DFT results

W2NbS5Te [P3m1] by HSE06+D3(BJ) → volume of the conventional unit cell (Z = 1) 162.2 Å³
Cu₂FeGaS₄ [No. 5] by r²SCAN+rVV10 → volume of the conventional unit cell 578.9 Å³, number of atoms in the cell 32, volume per atom 18.09 Å³
HfTaN₃ [No. 25] by r²SCAN → volume of the conventional unit cell 54.00 Å³, number of atoms in the cell 5, volume per atom 10.80 Å³
Mg₈O₇(OH)₂ [No. 2] by r²SCAN+rVV10 → volume of the conventional unit cell 168.7 Å³, number of formula units Z 1